First-principles data

At the r²SCAN with independent particles and HSE06's gap, at 589 nm level, tetragonal Tl2SeBr4 (#139) (gap: HSE06, wavelength: 589, thickness: 500) shows a refractive index at 589 nm, if that lies below the direct gap of 2.39 and a birefringence at 589 nm, if that lies below the direct gap of 0.504. At the hybrid DFT (HSE06) level, monoclinic LiFeSeO4Cl (#11) shows a sizes of the largest moments within atomic spheres (Fe) of 3.40 μB.